At the r2SCAN meta-GGA level, KBe2(BO3)F2 (KBBF) [#155] (at T = 300 K) shows a frequency at 50% cumulative lattice thermal conductivity of 326 cm-1 and a frequency at 90% cumulative lattice thermal conductivity of 592 cm-1.
At the r2SCAN meta-GGA level, Ba2MgAu4Si3 [#115] shows an E_form of -0.54 eV/atom.
According to PET-OMat-S (machine-learned potential), ZnAlSbS [#160] has a bulk modulus B of 50 GPa.
According to r2SCAN+rVV10, Rb3PmHo2Se6 [C2/m] has a splitting of the top two valence bands of 0.00 eV.